First-principles data

compound  symmetry  functional  cell volume [Å³]  number of formula units Z
Tl₅Sb₁₀As₃S₂₂  P1  r²SCAN+rVV10  1040  1